DFT results

crystal; space group; method; result
tetragonal AuLi2NiO4; I-4m2; MACE-MPA-0 (machine-learned potential); "unit cell volume (16 atoms) 157.8 Å³; volume per atom 9.860 Å³"
δ3-molybdenum mononitride; -; r2SCAN meta-GGA; cell volume V (16 atoms) 160.6 Å³
rhombohedral AsCHf2; R3m; mBEEF; cell volume V (hexagonal axes, Z = 3) 184.9 Å³
rock-salt CaTe; Fm-3m; revPBE; volume of the unit cell (Z = 4) 272.1 Å³
tetragonal LaNbO4 (lanthanum orthoniobate); P-4m2; SevenNet-l3i5 (machine-learned potential); conventional cell volume (6 atoms) 77.40 Å³
Co4Fe5Ge3O16; C2; HSE06 hybrid DFT; "unit cell volume (Z = 2) 585.8 Å³; volume per atom 10.46 Å³"
monoclinic AsGa3O12P2; C2; DFT (PBEsol); "unit cell volume (Z = 2) 477.0 Å³; volume per atom 13.25 Å³"
orthorhombic Ga2NbV5; Pbam; r2SCAN meta-GGA; unit cell volume (Z = 2) 225.3 Å³